{"compound": "tetragonal NpSi3", "space_group": "P4/mmm", "method": "hybrid DFT (HSE06)", "unit cell volume [Å³]": 67.01, "number of formula units Z": 1}
{"compound": "tetragonal AgAlSiTe4", "space_group": "I-4", "method": "r2SCAN+rVV10", "unit cell volume [Å³]": 424.9, "number of atoms in the cell": 14}
{"compound": "CsKSb", "space_group": "Pnma", "method": "r2SCAN+rVV10", "unit cell volume (24 atoms) [Å³]": 1011, "volume per atom [Å³]": 42.13}
{"compound": "triclinic Ca2Fe3O8", "space_group": "P-1", "method": "DFT (r2SCAN)", "unit cell volume [Å³]": 150.4, "number of formula units Z": 1}
{"compound": "trigonal W2MoO9", "space_group": "P-3m1", "method": "SevenNet-l3i5 (machine-learned potential)", "unit cell volume [Å³]": 172.4, "number of formula units Z": 1, "volume per atom [Å³]": 14.36}
{"compound": "monoclinic MoCrAs4", "space_group": "Cm", "method": "DFT-PBEsol", "unit cell volume [Å³]": 188.3, "number of atoms in the cell": 12, "volume per atom [Å³]": 15.69}
{"compound": "rhombohedral InAl3PSb3", "space_group": "R3m", "method": "PET-OMAD-S+D3(BJ) (machine-learned potential)", "unit cell volume (hexagonal axes) [Å³]": 653.2, "number of formula units Z": 3, "volume per atom [Å³]": 27.22}
{"compound": "monoclinic InAu2Sb", "space_group": "Cm", "method": "SevenNet-l3i5 (machine-learned potential)", "unit cell volume (8 atoms) [Å³]": 192.0}